Calculated properties

Bi1 La1 Pd1 [F$\bar{4}$3m, cubic] / r²SCAN+rVV10 / 6s-projected electron count per Bi site in the occupied bands 1.6 / normalized first moment of the occupied Bi 6s projected density of states about the VBM -10.92 eV / 6p-projected electron count per Bi site in the occupied bands 3.6 / normalized first moment of the occupied Bi 6p projected density of states about the VBM -2.41 eV